- Bi2AsS2 (#12): r2SCAN+rVV10 electron affinity of the monolayer 3.31 eV, out-of-plane distance between a layer's outermost nuclei 2.76 Å, repeat distance per layer in the bulk 5.42 Å, nearest atom-pair distance across the interlayer gap 3.30 Å